When LiAlSiO4 in I-4 is calculated with r2SCAN meta-GGA, the cell volume (Z = 2) is 161.0 Å³. We ran optB88-vdW on Au2S4W in I-42m and found that its unit cell volume (Z = 2) is 335.6 Å³ and its volume per atom is 23.97 Å³. When C15CaSrTh2Y8 in P2/m is calculated with GGA-PBEsol, the volume of the unit cell is 880.2 Å³, the number of atoms in the cell is 54 and the volume per atom is 16.30 Å³. We ran r2SCAN+rVV10 on GaIn15S16 in Pm and found that its unit-cell volume is 753.9 Å³ and its number of formula units Z is 1. We ran r2SCAN meta-GGA on LaMg5 in F-43m and found that its volume of the unit cell (Z = 4) is 626.6 Å³ and its volume per atom is 26.11 Å³. We ran HSE06 hybrid DFT on InLiO4Si olivine and found that its unit cell volume is 309.4 Å³ and its number of atoms in the cell is 28. We ran r2SCAN meta-GGA on Sr2Ni in C2/m and found that its cell volume V (Z = 4) is 451.7 Å³. We ran r2SCAN+rVV10 on Mg4SSe3TeZn in P1 and found that its cell volume is 257.6 Å³ and its number of formula units Z is 1. We ran PET-MAD-S 1.6 (machine-learned potential) on CNNaS in Pnma and found that its unit cell volume (16 atoms) is 301.6 Å³ and its volume per atom is 18.85 Å³. We ran optB86b-vdW on V3SnC2 in P63/mmc and found that its cell volume is 142.1 Å³ and its number of atoms in the cell is 12. When CLi7Pr2 in C2/m is calculated with r2SCAN+rVV10, the cell volume V (100 atoms) is 2257 Å³. We ran PBE0 on rock salt CaO in Fm-3m and found that its unit cell volume (8 atoms) is 110.4 Å³. We ran SevenNet-l3i5 (machine-learned potential) on Y3Ru2In in P4/mmm and found that its volume of the conventional unit cell is 135.4 Å³ and its number of atoms in the cell is 6. We ran DFT-LDA on CuInS2 in R3m and found that its volume of the unit cell (hexagonal axes, Z = 3) is 241.1 Å³. We ran HSE06+D3 on ZrSe2S in P21/m and found that its unit cell volume (8 atoms) is 176.2 Å³. We ran r2SCAN+rVV10 on CsErSe2 in R-3m and found that its cell volume (hexagonal axes) is 374.3 Å³, its number of formula units Z is 3 and its volume per atom is 31.19 Å³. When Cd3S2Se2TeZn2 in Imm2 is calculated with r2SCAN meta-GGA, the unit cell volume is 517.6 Å³, the number of formula units Z is 2 and the volume per atom is 25.88 Å³. When CoLaSb2 in P4/nmm is calculated with r2SCAN meta-GGA, the volume of the unit cell (8 atoms) is 198.3 Å³ and the volume per atom is 24.79 Å³. We ran GGA-PBE on ordered NbAs0.5P0.5 in Cm and found that its volume of the unit cell is 403.8 Å³ and its number of atoms in the cell is 24. We ran SOGGA on Ag4Mg3Sc in P4/mmm and found that its unit cell volume (8 atoms) is 144.3 Å³ and its volume per atom is 18.04 Å³. When HfNi4Si4Ta in Cmmm is calculated with r2SCAN+rVV10, the unit-cell volume (20 atoms) is 257.7 Å³ and the volume per atom is 12.88 Å³. When PtSn4 in Ccce is calculated with GGA-PBEsol, the unit-cell volume (Z = 4) is 468.8 Å³. We ran r2SCAN meta-GGA on Ba3O12Ta4 in I4/mmm and found that its volume of the conventional unit cell is 528.6 Å³ and its number of atoms in the cell is 38. We ran SevenNet-l3i5 (machine-learned potential) on FeS2Sc4Se in P2/m and found that its volume of the conventional unit cell is 150.5 Å³ and its number of atoms in the cell is 8.